Li2Si in R-3m, (11-20) slab, slab thickness = 4.3 Å by DFT-LDA -> density of states within about 0.2 eV of the Fermi energy 0.278 states/eV per atom